Formula; Symmetry; Functional; Pressure coefficient of the highest-frequency mode [cm-1/GPa]; Mode Grüneisen parameter of the highest-frequency phonon; Minimum mode Grüneisen parameter for frequencies at or above 50 cm-1; K0 [GPa]
W₇MoSe₁₆; P6̄m2; r2SCAN+rVV10; 2.1; 0.25; 0.1; 39
BaPt; P6₃/mmc; DFT (r2SCAN); 5.6; 2.10; 0.9; 53
α-Gd₂S₃; -; DFT (r2SCAN); 4.3; 1.05; 0.8; 81
layered hexagonal MgMoN₂; -; DFT (r2SCAN); 3.4; 1.13; 1.05; 264
chalcopyrite MgSnAs₂; -; r2SCAN+rVV10; 8.5; 1.59; -2.2; 55
Zr₈C₅N₃; R3̄m; DFT (r2SCAN); 3.2; 1.19; 1.19; 243